RbH$_{2}$OF (space group Pnma, no. 62) was studied in PET-OMat-S (machine-learned potential), where its conventional cell volume (Z = 4) equals 293.5 Å³.
MnSeO4·5H2O (space group P-1) was studied in r2SCAN+U+rVV10, where its cell volume V (Z = 2) equals 383.5 Å³.
PbBaO$_{2}$ (space group P2$_{1}$/c, no. 14) was studied in r2SCAN meta-GGA, where its cell volume (Z = 4) equals 323.8 Å³ and its volume per atom equals 20.24 Å³.
C14 Zn$_{2}$Ti was studied in MACE-MPA-0 (machine-learned potential), where its volume of the conventional unit cell equals 181.5 Å³ and its number of formula units Z equals 4.
Within DFT (PBEsol), Ti$_{2}$Si$_{2}$O$_{7}$ (space group C2/m, no. 12) is found to have a unit-cell volume (Z = 2) of 240.1 Å³.
Within DFT (PBE), TiOF2 (space group P3121) is found to have a unit cell volume of 171.8 Å³ and a number of atoms in the cell of 12.
CuSn$_{3}$O$_{4}$ (space group Amm2, no. 38) was studied in r2SCAN+rVV10, where its unit cell volume equals 271.1 Å³ and its number of formula units Z equals 2.
Within r2SCAN meta-GGA, Ni$_{4}$SiTe$_{7}$ (space group P3m1, no. 156) is found to have a unit cell volume of 279.0 Å³ and a number of formula units Z of 1.
Within DFT (PBEsol), W2MoCrN4 (space group Cm) is found to have a unit cell volume (16 atoms) of 153.2 Å³.
In3P2As (space group Imm2) was studied in PET-OMAD-S+D3(BJ) (machine-learned potential), where its volume of the conventional unit cell (12 atoms) equals 306.5 Å³.
Zr2Ti2As4Te3Se (space group C2) was studied in DFT (PBEsol), where its conventional cell volume equals 487.1 Å³, its number of formula units Z equals 2 and its volume per atom equals 20.30 Å³.
CsGeBrI$_{2}$ (space group Pmm2, no. 25) was studied in DFT (PBEsol), where its unit-cell volume (10 atoms) equals 384.4 Å³.
Within optB88-vdW, Ta$_{2}$CuAgS$_{6}$ (space group Cmmm, no. 65) is found to have a cell volume (20 atoms) of 397.9 Å³.
Within r2SCAN+rVV10, TiOBr$_{2}$ (space group Imm2, no. 44) is found to have a unit cell volume of 175.3 Å³ and a number of atoms in the cell of 8.
Within MACE-MPA-0 (machine-learned potential), Pt$_{2}$Sr$_{2}$SiGe$_{5}$ (space group Amm2, no. 38) is found to have a volume of the unit cell (20 atoms) of 414.5 Å³ and a volume per atom of 20.72 Å³.
Within r2SCANh, Ca$_{4}$BaS$_{5}$ (space group C2/m, no. 12) is found to have a conventional cell volume of 501.4 Å³ and a number of atoms in the cell of 20.